DFT results

crystal & space group & case & functional & largest lasting moment of a d shell in the paramagnet [μB] & largest instantaneous moment of a d shell [μB] & mass enhancement of the quasiparticles \\
\hline
Sc4CoZnAlGa & R-3m & 2 + 2 superlattice & PBEsol+DMFT & 0.632 & 1.569 & 1.483 \\